Computed values

Formula; Space group; Method; Result
Sr3TeS2; Immm; r2SCAN+rVV10; "C44 20.7 GPa; C55 46.2 GPa; C66 22.6 GPa"
PdPt2Zn3; P4/mmm; r2SCAN; "C11 302 GPa; C12 107 GPa; C13 158 GPa; C33 220 GPa; C44 87.5 GPa; C66 62.4 GPa"
MgBeO2; Pna21; r2SCAN; "C11 250 GPa; C12 134 GPa; C13 103 GPa; C22 270 GPa; C23 127 GPa; C33 258 GPa"
MgMnP4O12; C2/c; r2SCAN+U; "C44 63.5 GPa; C55 39.4 GPa; C66 40.0 GPa; C15 5.2 GPa; C25 -5.8 GPa; C35 -1.9 GPa"
Cs2Au2Se3; C2/c; r2SCAN+rVV10; C46 1.7 GPa
BaZn2(PO4)2; P21/c; r2SCAN; "C44 28.7 GPa; C55 19.7 GPa; C66 30.4 GPa; C15 -5.3 GPa; C25 -4.1 GPa; C35 4.2 GPa"
calcite-type ferric borate; -; r2SCAN+U; "C11 408 GPa; C12 147 GPa; C13 115 GPa; C33 252 GPa; C44 90.1 GPa; C14 25.8 GPa"
Y4Pd3Si; Pmm2; r2SCAN; "C44 35.5 GPa; C55 19.7 GPa; C66 40.9 GPa"
Ta3Nb2Ir; Cmmm; r2SCAN; "C44 98.1 GPa; C55 93.2 GPa; C66 84.6 GPa"
molysite (iron(III) chloride); -; r2SCAN+U+rVV10; "C11 59.2 GPa; C12 18.9 GPa; C13 4.6 GPa; C33 26.9 GPa; C44 5.8 GPa; C14 0.0 GPa"
RbBa(NH2)3; C2/c; r2SCAN; "C44 7.0 GPa; C55 11.8 GPa; C66 9.6 GPa; C15 -2.6 GPa; C25 -1.2 GPa; C35 -2.1 GPa"
Ba2Zn3Sn; Fmmm; r2SCAN; "C44 19.0 GPa; C55 25.3 GPa; C66 20.5 GPa"
Na2Y2B2TeO10; P21/c; r2SCAN; C46 3.1 GPa
Sc4Zn3Si; R-3m; r2SCAN; "C11 174 GPa; C12 52.3 GPa; C13 33.3 GPa; C33 189 GPa; C44 41.8 GPa; C14 -25.0 GPa"
LaO(NO3); Pcca; r2SCAN+rVV10; "C44 32.5 GPa; C55 35.4 GPa; C66 41.4 GPa"
MgAg4; C2/m; r2SCAN; "C44 47.1 GPa; C55 31.8 GPa; C66 25.3 GPa; C15 7.4 GPa; C25 12.0 GPa; C35 -20.6 GPa"